Calculated properties

r²SCAN predicts that NaPdPtO4 [Imma] has a formation energy from the elements of -0.89 eV/atom.

r2SCAN+rVV10 gives orthorhombic LaInO3 (001) on orthorhombic LaYO3 (100) a work of separation (WoS) of 2.49 J m-2, a shortest film–substrate distance of 2.12 Å and a dipole-induced potential shift at the interface of -0.02 eV.